DFT results

Q: What does PET-OMAD-S (machine-learned potential) give for In2AlBi3 (space group Cm) (remark: without LO-TO splitting)?
A: The top optical phonon is 181 cm-1.